1. AlGe₃Ti₂ (Amm2, orthorhombic): r²SCAN mean interband ε2 from 800 to 2500 nm 30